Calculated properties

Q: What does PBEsol give for LaAuZn$_{2}$Ge (No. 44) (remark: without LO-TO splitting)?
A: The highest optical phonon frequency at Γ is 231 cm⁻¹.

Task: estimate the r2SCAN+U result for BaCr$_{2}$Nb$_{2}$O$_{11}$ (No. 5).
Answer: MFA critical temperature T$_{c}$ 20 K, Curie–Weiss temperature 6.1 K, bandwidth of the spin-wave dispersion 16 meV and fastest spin-wave speed 4.2 km s⁻¹

Task: estimate the r2SCAN+U result for CoGeF$_{6}$ (No. 148).
Answer: bulk elastic modulus 36 GPa

Task: estimate the r2SCAN+rVV10 result for K3NaSn3Se8 (P4/nbm).
Answer: E above hull 0.0 meV per atom, cohesion energy 3.32 eV/atom, theoretical density 4.17 g cm⁻³ and DFT+SOC formation energy -0.919 eV/atom
When K3NaSn3Se8 (tetragonal) is measured, the density is 4.155 g/cm³ (calculated from X-ray cell).

Q: What does r2SCAN+U give for rutile-type CoF$_{2}$?
A: The bulk elastic modulus is 116 GPa.
Experimentally, it has a bulk modulus of 102 GPa.

Task: estimate the r²SCAN result for BaCu$_{5}$Ga$_{2}$ (No. 71).
Answer: formation energy from the elements -0.04 eV/atom

Q: What does BEEF-vdW give for cubic Laves phase ZrCr$_{2}$?
A: The formation energy from the elements is -0.02 eV/atom.

Q: What does r2SCAN + spin-orbit coupling give for LaIrGe$_{3}$ (No. 107) (remark: The undoped crystal's own electrons and holes change the coefficient by 10 μV/K or more up to 10²¹ per cm³ at 300 K, up to 10²¹ at 600 K and up to 10²¹ at 900 K, and the second set's often at heavier doping and lower temperature too. Those values hang on the overlap, and on giving electrons and holes the same relaxation time. HSE06 gives these bands no gap)?
A: The S (undoped, τ ∝ 1/DOS, 300 K) is 3 uV/K, the S (undoped, τ ∝ 1/DOS, 600 K) is 6 uV/K and the S (undoped, τ ∝ 1/DOS, 900 K) is 8 uV/K.

Task: estimate the MS0 result for a neutral Sb-on-In antisite defect (SbIn) (next to 1 As, 2 P and 1 Sb) in In$_{8}$P$_{6}$AsSb (No. 38) (supercell size: 32 atoms, reference: pure elements) (remark: doubtful: it includes the strain energy of another functional's geometry).
Answer: energy of formation 2.12 eV

Q: What does r²SCAN give for Mn6RuRh (P4/mmm)?
A: The ρ × λ (worst axis) is 22.1 ×10⁻¹⁶ Ω m² and the current spin polarization is -6 %.

Q: What does HSE06 + spin-orbit coupling give for Cs$_{3}$AuGe$_{4}$ (No. 59)?
A: The Seebeck coefficient at zero doping and T = 900 K is 102 uV/K.

Task: estimate the r2SCAN with HSE06 band edges result for Er on Cd's site in zinc-blende CdS (F-43m) (in the growth that favours it most) (remark: further charges may be stable).
Answer: formation energy at the VBM for charge state +1 -0.93 eV and formation energy at the VBM for charge state 0 1.15 eV

Q: What does r²SCAN give for ZrRhGe (No. 62)?
A: The theoretical density is 8.84 g cm⁻³, the ΔE vs. competing phases is -91 meV per atom, the cohesion energy is 6.01 eV/atom and the density of states at the Fermi energy is 0.62 per eV per atom.

Task: estimate the r2SCAN with HSE06 band edges result for a Ca-on-Cu antisite defect (CaCu) in CaCuSb (No. 194) (at the chemical potential limit most favorable to the defect).
Answer: formation energy at the VBM for charge state +1 2.51 eV and formation energy at the VBM for charge state 0 2.79 eV

Q: What does r²SCAN give for SrCaPdSi$_{3}$ (No. 69)?
A: The interband part of Im ε(ω) at a photon energy of 0.5 eV is 45, the interband part of Im ε(ω) at a photon energy of 0.75 eV is 26, the interband part of Im ε(ω) at a photon energy of 1 eV is 10, the interband part of Im ε(ω) at a photon energy of 1.25 eV is 8.1, the interband part of Im ε(ω) at a photon energy of 1.5 eV is 10 and the interband part of Im ε(ω) at a photon energy of 2 eV is 11.

Q: What does r²SCAN give for the TaCoP(001) surface (No. 62) (Ta termination above P)?
A: The mean in-plane tensile surface stress is 4.1 N/m.